r²SCAN + spin-orbit coupling predicts that IrKO₆Rb₂ (No. 225) has a VB split-off energy of 0.019 eV, a spin splitting of the valence band of 0.00 meV, a k-linear spin-splitting coefficient of the valence band of 0.00 eV Å, a spin-splitting energy ΔE (CB) of 0.00 meV and a linear spin-splitting coefficient of the conduction band of 0.00 eV Å.
r²SCAN + spin-orbit coupling predicts that Mg2SeS (I-42d) has a VB split-off energy of 0.26 eV, a spin splitting of the valence band of 0.00 meV and a spin-splitting energy ΔE (CB) of 0.00 meV.
r²SCAN + spin-orbit coupling gives ordered Ga₀.₇₅Al₀.₂₅P (No. 215) a VB split-off energy of 0.076 eV, a spin splitting of the valence band of 0.00 meV and a spin-splitting energy ΔE (CB) of 0.00 meV.
r²SCAN + spin-orbit coupling predicts that anti-K2NiF4-type Ca₄OSb₂ has a VB split-off energy of 0.56 eV, a spin splitting of the valence band of 0.00 meV, a k-linear spin-splitting coefficient of the valence band of 0.00 eV Å, a spin-splitting energy ΔE (CB) of 0.00 meV and a linear spin-splitting coefficient of the conduction band of 0.00 eV Å.
r²SCAN + spin-orbit coupling predicts that Sr8P5Br (I-4) has a VB split-off energy of 0.064 eV, a spin splitting of the valence band of 0.00 meV and a spin-splitting energy ΔE (CB) of 0.00 meV.